scandium monoselenide (space group P63mc)
functional: PBE+D3(BJ)
unit cell volume (4 atoms): 104.1 Å³

KNa2Sb (space group Fm-3m)
functional: DFT (r2SCAN)
unit cell volume (16 atoms): 457.9 Å³

C5H4BrClCuN (space group P21/c)
functional: r2SCAN+rVV10
unit cell volume: 664.0 Å³
number of formula units Z: 4
volume per atom: 12.77 Å³

NbPt4 (space group I4/m)
functional: MS1
unit cell volume (10 atoms): 151.9 Å³

Zr6TiN7 (space group R-3m)
functional: PET-OMat-S (machine-learned potential)
unit cell volume (hexagonal axes): 494.9 Å³
number of atoms in the cell: 42

Ti4Ru (space group I4/m)
functional: SevenNet-0 (machine-learned potential)
unit cell volume: 161.3 Å³
number of formula units Z: 2

Ba3LaZn4 (space group P4/mmm)
functional: DFT (r2SCAN)
unit cell volume: 254.1 Å³
number of atoms in the cell: 8

HfPbO4 (space group P-421m)
functional: BLYP
unit cell volume: 170.7 Å³
number of atoms in the cell: 12

ordered HgTe0.5S0.5 (space group R-3m)
functional: MACE-MPA-0 (machine-learned potential)
unit cell volume (hexagonal axes, 12 atoms): 309.3 Å³

Nb3Ag (space group Pm-3n)
functional: DFT (r2SCAN)
unit cell volume (8 atoms): 142.7 Å³

SrTaF7 (space group P21/m)
functional: DFT (r2SCAN)
unit cell volume: 235.5 Å³
number of formula units Z: 2

A15 V3As (space group Pm-3n)
functional: DFT (PBE)
unit cell volume (Z = 2): 105.8 Å³

Mo2PtN (space group P63/mmc)
functional: DFT (r2SCAN)
unit cell volume: 101.7 Å³
number of atoms in the cell: 8

rutile (titanium dioxide)
functional: GFN1-xTB (tight binding)
unit cell volume (6 atoms): 55.60 Å³
volume per atom: 9.267 Å³

Ta3Co7FeAl (space group P3m1)
functional: EAM (force field)
unit cell volume (Z = 1): 157.0 Å³

BiGaSe3 (space group Ama2)
functional: r2SCAN+rVV10
unit cell volume (Z = 4): 580.2 Å³

khatyrkite (Al2Cu)
functional: WC
unit cell volume: 175.3 Å³
number of atoms in the cell: 12

RaZn3O4 (space group P2/c)
functional: r2SCAN+rVV10
unit cell volume (Z = 2): 244.6 Å³
volume per atom: 15.29 Å³

CsLiMg3Bi2Se (space group Aem2)
functional: r2SCAN+rVV10
unit cell volume (Z = 4): 979.5 Å³

rock-salt calcium selenide
functional: DFT (PBE)
unit cell volume: 211.4 Å³
number of atoms in the cell: 8

Sr2SI2 (space group R-3m)
functional: PBEsol+D3(BJ)
unit cell volume (hexagonal axes, 15 atoms): 505.9 Å³

Ta3Te4 (space group P63/m)
functional: DFT (PBEsol)
unit cell volume: 351.2 Å³
number of atoms in the cell: 14

TaVB4 (space group P6/mmm)
functional: r2SCAN+SOC
unit cell volume: 50.67 Å³
number of atoms in the cell: 6
volume per atom: 8.446 Å³

Na4In3NpS8 (space group R-3m)
functional: DFT (r2SCAN)
unit cell volume (hexagonal axes, Z = 3): 1049 Å³